Simulation summary

crystal & space group & theory & static k value \\
\hline
Rb2FeI4 & P21, No. 4 & r²SCAN+U+rVV10 and HSE06 & 7.5 \\